Computed values

* Zr$_3$Co$_2$Rh (space group Cmmm, no. 65): r2SCAN + SOC magnetic hardness parameter κ 0.64, upper bound on (BH)_max 19 kJ/m³, spin-only saturation magnetization μ₀M_s 0.31 T